## Ni5In2 in Cccm, #66
r2SCAN+rVV10 results
calculated E_gap: 0.00 eV